the scandium rhodium silicide Sc3Rh4Si4 [Immm] was studied in r²SCAN, where its product of resistivity and electron mean free path along the least favourable axis equals 28.6 ×10⁻¹⁶ Ω m². Holes in In2AlP3 [I-4m2] was studied in r2SCAN + SOC, where its (PF/τ)_max (300 K) equals 12 ×10¹⁰ W/(m K² s), its (PF/τ)_max (600 K) equals 37 ×10¹⁰ W/(m K² s) and its (PF/τ)_max (900 K) equals 65 ×10¹⁰ W/(m K² s). intermetallic TiVPd4 [C2/m] was studied in r²SCAN, where its lowest optical phonon frequency at Γ (imaginary shown as negative) equals 103.4 1/cm. Cu(111)/ζ-Fe2N-type V2C(111) was studied in r2SCAN+rVV10, where its ideal work of separation (W_sep) equals 3.16 J/m2, its work of adhesion (limited to the metal's work of cohesion) equals 3.16 J/m2, its contact angle θ equals 45 degrees and its separation between the metal and substrate slabs equals 1.47 Å.